According to r2SCAN+U, SrMnSi2O6 [C2/c, No. 15] has a Cv(50 K) of 24 J/(mol K), a Cv(100 K) of 70 J/(mol K), a Cv(200 K) of 135 J/(mol K), a Cv(298 K) of 172 J/(mol K), a Cv(600 K) of 221 J/(mol K) and a Cv(1000 K) of 238 J/(mol K). At the r2SCAN+rVV10 level, Al2GeTe [I-42d, No. 122] shows a Cv(50 K) of 28.0 J/(mol K), a Cv(100 K) of 54.4 J/(mol K), a Cv(200 K) of 81.2 J/(mol K), a Cv(298 K) of 90.4 J/(mol K), a Cv(600 K) of 97.2 J/(mol K) and a Cv(1000 K) of 98.8 J/(mol K). According to r2SCAN+U, MgNi2F6 [P-31m, No. 162] has a Cv(50 K) of 19.8 J/(mol K), a Cv(100 K) of 72.9 J/(mol K), a Cv(200 K) of 152.1 J/(mol K), a Cv(298 K) of 185.4 J/(mol K), a Cv(600 K) of 213.3 J/(mol K) and a Cv(1000 K) of 220.5 J/(mol K). At the r2SCAN level, BaAgF4 [I4/mcm, No. 140] shows a Cv(50 K) of 44.4 J/(mol K), a Cv(100 K) of 85.2 J/(mol K), a Cv(200 K) of 122.4 J/(mol K), a Cv(298 K) of 135.6 J/(mol K), a Cv(600 K) of 145.8 J/(mol K) and a Cv(1000 K) of 148.2 J/(mol K).